Simulation summary

When orthorhombic C4H4BaO6 (No. 19) is calculated with r²SCAN+rVV10, the E_above_hull is 127 meV/atom, the cohesive energy Ec is 5.24 eV atom⁻¹ and the ρ is 3.12 g/cm³.

We ran r²SCAN+rVV10 on monoclinic Cs3Er2YS6 (No. 12) (remark: 4f levels left out) and found that its E_above_hull is 3 meV/atom and its ρ is 4.98 g/cm³.

We ran r²SCAN+rVV10 on cubic Fr2TlLaI6 (No. 225) and found that its E_above_hull is 64 meV/atom, its ρ is 4.87 g/cm³ and its DFT+SOC formation energy is -1.477 eV atom⁻¹.

When trigonal RbLiReBr6 (No. 163) is calculated with r²SCAN+rVV10, the E_above_hull is 68 meV/atom, the cohesive energy Ec is 3.20 eV atom⁻¹, the ρ is 4.24 g/cm³ and the DFT+SOC formation energy is -1.045 eV atom⁻¹.

We ran r2SCAN on rhombohedral Sr3Gd4O9 (No. 146) and found that its E_above_hull is 75 meV/atom, its cohesive energy Ec is 6.31 eV atom⁻¹ and its ρ is 6.43 g/cm³.

When monoclinic TiAsO4 (No. 8) is calculated with r²SCAN+U, the E_above_hull is 64 meV/atom and the ρ is 3.96 g/cm³.

We ran r²SCAN+rVV10 on trigonal Sr3Sb2 (No. 164) and found that its E_above_hull is 26 meV/atom, its cohesive energy Ec is 3.52 eV atom⁻¹, its ρ is 4.41 g/cm³ and its DFT+SOC formation energy is -1.231 eV atom⁻¹.

When tetragonal Cs3TiF7 (No. 127) is calculated with r2SCAN, the E_above_hull is 0.0 meV/atom, the cohesive energy Ec is 4.60 eV atom⁻¹ and the ρ is 4.31 g/cm³.

When KPuTiO6 (P-31c) is calculated with r2SCAN, the E_above_hull is 105 meV/atom, the cohesive energy Ec is 5.49 eV atom⁻¹, the ρ is 4.92 g/cm³ and the DFT+SOC formation energy is -2.691 eV atom⁻¹.

When monoclinic Sr2NiPaO6 (No. 12) is calculated with r²SCAN+U, the E_above_hull is 53 meV/atom, the ρ is 6.85 g/cm³ and the DFT+SOC formation energy is -2.961 eV atom⁻¹.

When monoclinic LaY7O12 (No. 15) is calculated with r2SCAN, the E_above_hull is 13 meV/atom, the cohesive energy Ec is 7.18 eV atom⁻¹ and the ρ is 5.16 g/cm³.

When monoclinic K2CeI2Cl4 (No. 12) is calculated with r²SCAN+rVV10, the E_above_hull is 93 meV/atom, the cohesive energy Ec is 3.64 eV atom⁻¹, the ρ is 3.27 g/cm³ and the DFT+SOC formation energy is -2.042 eV atom⁻¹.

When orthorhombic Na4Au2SbAs (No. 38) is calculated with r2SCAN, the E_above_hull is 5 meV/atom, the cohesive energy Ec is 2.64 eV atom⁻¹, the ρ is 5.89 g/cm³ and the DFT+SOC formation energy is -0.563 eV atom⁻¹.

We ran r2SCAN on tetragonal Th2N2Po (No. 139) and found that its E_above_hull is 0.0 meV/atom, its cohesive energy Ec is 6.71 eV atom⁻¹, its ρ is 10.18 g/cm³ and its DFT+SOC formation energy is -1.943 eV atom⁻¹.

When orthorhombic Ca4Bi6O13 (No. 38) is calculated with r2SCAN, the E_above_hull is 4 meV/atom, the cohesive energy Ec is 4.55 eV atom⁻¹, the ρ is 7.18 g/cm³ and the DFT+SOC formation energy is -1.885 eV atom⁻¹.

We ran r²SCAN+rVV10 on monoclinic Tl2InAlTe4 (No. 5) and found that its E_above_hull is 79 meV/atom, its cohesive energy Ec is 3.07 eV atom⁻¹, its ρ is 6.22 g/cm³ and its DFT+SOC formation energy is -0.397 eV atom⁻¹.